1. orthorhombic GeO (space group Pca2$_{1}$), temp. 600 K: r2SCAN+rVV10 phonon thermal conductivity 5.7 W m-1 K-1, phonon thermal conductivity of the isotopically pure crystal 5.8 W m-1 K-1, lattice contribution to the thermal conductivity with 100 nm grains 3.9 W m-1 K-1, lattice thermal diffusivity (D$_{lat}$) 2.3 mm²/s, C$_{V}$ per unit volume 2.48 MJ/(m³ K), heat-capacity-weighted anharmonic linewidth-to-frequency ratio in percent 3.7
2. BeAl2SiN4 (space group I-42m), at 600 K: r²SCAN phonon thermal conductivity 42 W m-1 K-1, phonon thermal conductivity of the isotopically pure crystal 42 W m-1 K-1, lattice contribution to the thermal conductivity with 100 nm grains 28 W m-1 K-1, lattice thermal diffusivity (D$_{lat}$) 11 mm²/s, C$_{V}$ per unit volume 3.72 MJ/(m³ K), heat-capacity-weighted anharmonic linewidth-to-frequency ratio in percent 0.72